Computed values

| crystal | space group | functional | unit-cell volume (12 atoms) [Å³] |
|---|---|---|---|
| InGaV$_2$O$_8$ | No. 3 | HSE06 | 123.7 |